Calculated properties

Within r²SCAN, intermetallic Ni5PtAl2 (space group #139) (remark: another spin order may be lower) is found to have a total spin moment of 1.82 μB per formula unit.

thallium gold sulfide (TlAuS2) (space group #100) was studied in HSE06, where its total spin moment equals 0.00 μB per formula unit.

Within r²SCAN, yttrium manganese carbide (YMn2C2) (space group #70) is found to have a total spin moment of 0.00 μB per formula unit.

Within PBEsol, molybdenum iron cobalt boride (Mo3Fe2CoB3) (space group #38) (remark: another spin order may be lower) is found to have a total spin moment of 2.71 μB per formula unit.

Within SCAN, intermetallic Fe7Pt (space group #65) (remark: another spin order may be lower) is found to have a total spin moment of 18.77 μB per formula unit.

bismuth indium sulfide (Bi3InS6) (space group #11) was studied in rev-vdW-DF2, where its total spin moment equals 0.00 μB per formula unit.

Within r²SCAN, θ-CuAl2 (space group #140) is found to have a total spin moment of 0.00 μB per formula unit.

Sc8Ni5Ga3 (space group Pm-3m) was studied in PBEsol, where its total spin moment equals 0.00 μB per formula unit.

ytterbium titanium sulfide (Yb2TiS4) (space group #65) was studied in r²SCAN, where its total spin moment equals 0.00 μB per formula unit.

Within r²SCAN, intermetallic CrGa (space group #62) is found to have a total spin moment of 0.00 μB per formula unit.

Cu3Au-type MnZn3 was studied in r²SCAN, where its total spin moment equals 0.00 μB per formula unit.

Within r²SCAN, cesium thallium indium fluoride (Cs2TlInF6) (space group #225) is found to have a total spin moment of 0.00 μB per formula unit.

magnesium niobium fluoride (MgNbF6) (space group #12) was studied in r²SCAN, where its total spin moment equals 1.00 μB per formula unit.

rubidium sodium nickel chloride (RbNaNi2Cl8) (space group #148) was studied in r2SCAN+U+rVV10, where its total spin moment equals 0.00 μB per formula unit.

CsCl-type CoSi (space group #221) was studied in r²SCAN, where its total spin moment equals 0.9 μB per formula unit.

Within r2SCANh, daubréelite (FeCr2S4) is found to have a total spin moment of 2.00 μB per formula unit.

cesium iron oxide (CsFeO2) (space group #92) was studied in r²SCAN, where its total spin moment equals 0.00 μB per formula unit.

Within r2SCAN+rVV10, LaY2As2 (space group P4/mbm) is found to have a total spin moment of 0.00 μB per formula unit.

TlAsSe3 (space group #4) was studied in r2SCAN+rVV10, where its total spin moment equals 0.00 μB per formula unit.

Ag8Hf4NbO4(PO4)7 (space group #1) was studied in r2SCANh, where its total spin moment equals 0.00 μB per formula unit.

intermetallic NaMgTl (space group #129) was studied in r²SCAN, where its total spin moment equals 0.00 μB per formula unit.

Within rVV10, chromium sulfide (CrS2) (space group #164) is found to have a total spin moment of 2.06 μB per formula unit.

nickel titanium molybdenum oxide (NiTiMoO6) (space group #33) was studied in r2SCAN+U (remark: the magnetic order is undecided), where its total spin moment equals 2.00 μB per formula unit.

Within r²SCAN, intermetallic SrPtIn2 (space group #63) is found to have a total spin moment of 0.00 μB per formula unit.

intermetallic TaMnRh6 (space group #123) was studied in PBEsol (remark: other calculations of this phase find no net moment), where its total spin moment equals 2.80 μB per formula unit.

Within HSE06, cesium potassium silver antimonide (CsK2Ag3Sb2) (space group #166) is found to have a total spin moment of 0.00 μB per formula unit.

Within r²SCAN, intermetallic NiPt (space group #166) is found to have a total spin moment of 1.12 μB per formula unit.

YZrCoNiSb2 (space group #160) was studied in r²SCAN, where its total spin moment equals 0.00 μB per formula unit.

Within SCAN, KFe2Sb2 (space group I4/mmm) (remark: another spin order may be lower) is found to have a total spin moment of 4.3 μB per formula unit.

SrCuMnAs2 (space group I-4m2) was studied in optB88-vdW, where its total spin moment equals 3.84 μB per formula unit.

intermetallic Lu2CoIn (space group #225) was studied in r²SCAN, where its total spin moment equals 0.00 μB per formula unit.

Within r2SCAN+D4, SiHF3 (space group #160) is found to have a total spin moment of 0.00 μB per formula unit.